Task: estimate the r2SCAN result for Mg5ZnGa2 (P63/mmc).
Answer: unit cell volume 324.3 Å³ and number of formula units Z 2

Task: estimate the r2SCAN+rVV10 result for NaNpI₆ (R3̄).
Answer: unit cell volume (hexagonal axes, 24 atoms) 984.0 Å³ and volume per atom 41.00 Å³

Q: What does r2SCAN give for Ba₄Zn₃Al (Pmm2)?
A: The unit cell volume is 282.6 Å³, the number of atoms in the cell is 8 and the volume per atom is 35.33 Å³.

Task: estimate the PBE result for K₂Sn₂AsSb (P3m1).
Answer: unit cell volume 212.0 Å³ and number of formula units Z 1